Simulation summary

compound; space group; functional; result
Ag2Ge3; P63/mmc; PBEsol; "unit cell volume 195.2 Å³; number of formula units Z 2"
HfZr₄; I4/m; r²SCAN; "conventional cell volume 231.6 Å³; number of atoms in the cell 10"